sulvanite NbCu3Se4; DFT (r2SCAN) (remark: signs depend on the cell's orientation); second-harmonic coefficient (d14): -11.1 pm/V